Computed values

When LiSc3Pa3S8 [R-3m] is calculated with r²SCAN, the magnitude of the Pa spin magnetic moment with spin-orbit coupling is 0.91 μ_B and the net spin magnetisation including spin-orbit coupling is 3.91 μB per formula unit. When CsRb6Au2O [P1] is calculated with r²SCAN, the DOS(E_F) (with SOC) is 0.47 per eV per atom.